Simulation summary

At the r2SCAN+U level, Tl2HgPuCl6 [R3] shows an atomic volume of 37.8 Å³ per atom.
According to PET-OMat-S (machine-learned potential), GaAl6N3As4 [C2/m] has an atomic volume of 15.9 Å³ per atom.
At the r2SCAN level, Na7Tl [Fm-3m] shows an atomic volume of 33.2 Å³ per atom.
At the r2SCAN level, Na2ZnSiSe4 [I-42m] shows an atomic volume of 22.7 Å³ per atom.
At the HISS level, ordered Mo0.25W0.75O3 [Pm] shows an atomic volume of 13.7 Å³ per atom.
According to r2SCAN+rVV10, C10H15NO [P2_1] has an atomic volume of 8.0 Å³ per atom.
At the r2SCAN level, YLuAu6 [Pmm2] (+1.5% uniaxial strain along [001]) shows an atomic volume of 19.5 Å³ per atom.
At the r2SCAN level, Ba5Ga6F2 [P-3c1] shows an atomic volume of 29.3 Å³ per atom.
At the r2SCAN level, LiCeU2Se4 [P2/m] shows an atomic volume of 25.6 Å³ per atom.
According to r2SCAN+SOC, ordered WGe0.5Si1.5 [Cm] has an atomic volume of 13.8 Å³ per atom.
According to LDA, YGe2 [P6/mmm] has an atomic volume of 20.3 Å³ per atom.
According to PBEsol, Mg2Sc2Ag3 [R-3m] has an atomic volume of 20.1 Å³ per atom.